Calculated properties

Within DFT (LDA), CeHg in Pm-3m, #221 (remark: other calculations of this phase find no net moment) is found to have a magnetic moment of 1.12 μB/formula unit.
CuCrO2 in C2/m, #12 was studied in DFT-PBE, where its magnetic moment equals 0.00 μB/formula unit.
CsFeF6 in R-3m, #166 was studied in TM (remark: another spin order may be lower), where its magnetic moment equals 3.00 μB/formula unit.
Within DFT-PBEsol, HfFe5 in Cmmm (remark: another spin order may be lower) is found to have a magnetic moment of 9.76 μB/formula unit.